Computed values

monoclinic K₂UI₈ in C2/m | r²SCAN+rVV10 | magnetic moment per formula unit: 0.00 μB
rhombohedral Sn₃Te₄ in R3̄m | r²SCAN+rVV10 | magnetic moment: 0.00 μB/formula unit
orthorhombic Li₂ZnSiS₄ in Pna2₁ | DFT (r2SCAN) | total magnetic moment: 0.00 μB per formula unit
monoclinic Li₂Tl₂PaSe₄ in C2/m | r²SCAN+rVV10 | magnetic moment: 0.00 μB per formula unit
hexagonal Nb₃Ge₂ in P6₃/mcm | DFT (r2SCAN) | total spin moment per formula unit: 0.00 μB
orthorhombic CsYSn₂S₆ in Cmcm | DFT (PBE) | total magnetic moment: 0.00 μB per formula unit
orthorhombic NiFe₂SiO₆ in Cmcm | r²SCAN+U | total magnetic moment per formula unit: 0.00 μB
orthorhombic FeSb₂ (iron diantimonide) in Pnnm | DFT (PBE) | net magnetic moment: 0.00 μB/formula unit